DFT results

Calculations on orthorhombic Sc₆MgRu₅ intermetallic (Immm, No. 71) with r2SCAN yield a zz component of the Mg electric-field-gradient tensor in its principal axis system of 0.81 ×10²¹ V/m², an asymmetry parameter of the electric field gradient at Mg of 0.36, an unsigned quadrupole coupling constant (QCC) of Mg of 3.88 MHz and a maximum magnesium nuclear quadrupole resonance (NQR) frequency of 1.14 MHz.